Crystal, Space group, Functional, Result
RuReSiO8, C222_1, r2SCAN+rVV10, unit cell volume (Z = 4) 697.4 Å³
AgCu2Sn, P3m1, MACE-MPA-0 (machine-learned potential), unit cell volume (Z = 1) 70.02 Å³
NaLi2As, Fm-3m, r2SCAN+rVV10, unit cell volume 258.7 Å³; number of formula units Z 4
Eu2RhPd, P21/m, r2SCAN, unit cell volume (8 atoms) 199.0 Å³
B19 TiPt, Pmma, PBEsol, unit cell volume (4 atoms) 60.37 Å³
SrLaIr2P2, P-3m1, r2SCAN, unit cell volume (Z = 1) 127.6 Å³
MnTi7O16, P-1, r2SCAN, unit cell volume 483.4 Å³; number of atoms in the cell 48
PbHfO3, R3m, PBEsol, "unit cell volume (hexagonal axes, 15 atoms) 211.4 Å³; volume per atom 14.10 Å³"
YInN2, P3m1, r2SCAN, unit cell volume 163.7 Å³; number of atoms in the cell 12
CuGeO2, P4/nmm, MACE-MPA-0 (machine-learned potential), unit cell volume (8 atoms) 119.5 Å³
B1 ZnTe, -, WC, unit cell volume (Z = 4) 180.0 Å³
Y2PtGa8, P4/mmm, r2SCAN, unit cell volume (11 atoms) 205.6 Å³
K2CuNbS4, Fddd, r2SCAN, unit cell volume (Z = 8) 1698 Å³
Ni2HfTiO6, R3, PET-OMat-S (machine-learned potential), "unit cell volume (hexagonal axes, 30 atoms) 327.8 Å³"
rock-salt LuS, Fm-3m, r2SCAN+rVV10, unit cell volume (Z = 4) 153.4 Å³; volume per atom 19.18 Å³
Cs2CuTaSe4, P2/c, r2SCAN+rVV10, unit cell volume 513.9 Å³; number of formula units Z 2; volume per atom 32.12 Å³
Hf3ZrSe6Te2, Pm, PBE+D3(BJ), unit cell volume 306.8 Å³; number of atoms in the cell 12
zinc blende HgSe, -, HSE06, unit cell volume 235.6 Å³; number of formula units Z 4
W6RhPt, P4/mmm, MACE-MPA-0 (machine-learned potential), unit cell volume 124.8 Å³; number of formula units Z 1; volume per atom 15.60 Å³
Pb3CdS4, R-3m, PBE, "unit cell volume (hexagonal axes, Z = 3) 618.9 Å³; volume per atom 25.79 Å³"
Pt2Al3, P-3m1, MACE-MPA-0 (machine-learned potential), unit cell volume (5 atoms) 80.80 Å³
Pb2Hg2ZnS5, I-4m2, r2SCAN, unit cell volume (Z = 2) 555.2 Å³; volume per atom 27.76 Å³
SrSc2O2, I4/mmm, PBEsol, unit cell volume 228.6 Å³; number of formula units Z 2
NbMn4In, F-43m, r2SCAN, unit cell volume 354.5 Å³; number of formula units Z 4